Calculated properties

ScZr$_{5}$Ru$_{8}$Bi$_{2}$ intermetallic (space group P4/mmm, #123), (110) facet by RPBE → ΔE$_{ads}$ of undissociated N$_{2}$ at the RPBE level -1.14 eV